Computed values

When Zn2GaSe3Br (P1) is calculated with DFT (LDA), the total magnetic moment is 0.00 μB/formula unit.
We ran DFT-PBEsol on PtRhCu2 (I-4m2) and found that its total magnetic moment is 0.36 μB per formula unit.
When Sc6MoBi2 (P-62m) is calculated with DFT-r2SCAN, the magnetic moment per formula unit is 0.00 μB.
We ran r2SCAN+rVV10 on HgCdSe2 (P-4m2) and found that its magnetic moment is 0.00 μB per formula unit.
When thortveitite (scandium disilicate) (C2/m) is calculated with DFT-HSE06, the total spin moment is 0.00 μB per formula unit.
We ran DFT (LDA) on SrCoAsO2 (P4/mmm) (remark: another spin order may be lower) and found that its net moment per formula unit is 1.8 μB.
When LaNiBN (P4/nmm) is calculated with DFT-r2SCAN, the total spin moment is 0.00 μB/formula unit.
When Sr2Ir2In (C2/c) is calculated with DFT-r2SCAN, the total spin moment per formula unit is 0.00 μB.
We ran HSE06+D3(BJ) on VSn3SSe7 (P3m1) (remark: another spin order may be lower) and found that its net magnetic moment is 1.00 μB/formula unit.
When ilmenite (iron(II) titanate) is calculated with DFT-HSE06, the magnetic moment is 0.00 μB/formula unit.
We ran DFT-r2SCAN on ThCu5Hg (Pnma) and found that its magnetic moment per formula unit is 0.00 μB.
We ran DFT-PBEsol on Ba2Ca2TiRuO8 (Amm2) (remark: another spin order may be lower) and found that its magnetic moment per formula unit is 2.00 μB.